First-principles data

Compound	Space group	Method	Remark	Result
Bi₂O₂(SO₃)	No. 1	DFT (r2SCAN)	-	magnetic moment 0.00 μB/formula unit
Mn₂Ni₂GeSe	No. 115	DFT (r2SCAN)	-	total spin moment 8.09 μB per formula unit
Eu₄CoSn₁₂	No. 229	PBE+U	another spin order may be lower	net moment 29.63 μB/formula unit
Sr₂La₂MgMnO₈	No. 123	r²SCAN+U	-	net magnetic moment 0.00 μB/formula unit
Li₂AuIn	No. 216	DFT (r2SCAN)	-	net magnetic moment 0.00 μB/formula unit
Pb₂RuHfO₆	No. 87	DFT-PBEsol	another spin order may be lower	magnetic moment 2.0 μB per formula unit
CoCu₅	No. 12	DFT-PBEsol	other calculations of this phase find no net moment	net magnetic moment 1.42 μB/formula unit
YIn₃Se₆	No. 146	DFT (r2SCAN)	-	net moment per formula unit 0.00 μB